Computed values

melt-quenched amorphous ZnSnO (atomic ratio Zn:Sn:O = 20:20:60), lanthanum atom occupying a tin site (La_Sn) | HSE06 hybrid DFT (remark: this method failed its lab check; a learned potential made the glass) | site-to-site spread (1σ) of the (0/-1) transition level above the valence band maximum: 0.34 eV
amorphous HfSiO4, interstitial Li | HSE06 hybrid DFT (remark: this method failed its lab check; a learned potential made the glass; the carrier often lies away from the defect) | site-to-site spread (1σ) of the (+1/0) transition level above the valence band maximum: 0.20 eV
melt-quenched amorphous TiO (atomic ratio Ti:O = 33.3:66.7), oxygen self-interstitial (O_i) | HSE06 hybrid DFT (remark: this method failed its lab check; a learned potential made the glass) | site-to-site spread (1σ) of the (+1/0) transition level above the valence band maximum: 0.26 eV | site-to-site spread (1σ) of the (0/-1) transition level above the valence band maximum: 0.24 eV | site-to-site spread (1σ) of the (-1/-2) transition level above the valence band maximum: 0.93 eV | site-to-site spread (1σ) of the (0/-2) transition level above the valence band maximum: 0.46 eV
melt-quenched amorphous ZrO (atomic ratio Zr:O = 33.3:66.7), interstitial silver (Ag_i) | HSE06 hybrid DFT (remark: this method failed its lab check; a learned potential made the glass) | site-to-site spread (1σ) of the (+2/+1) transition level above the valence band maximum: 0.27 eV | site-to-site spread (1σ) of the (+1/0) transition level above the valence band maximum: 0.21 eV | site-to-site spread (1σ) of the (0/-1) transition level above the valence band maximum: 0.33 eV | site-to-site spread (1σ) of the (+1/-1) transition level above the valence band maximum: 0.24 eV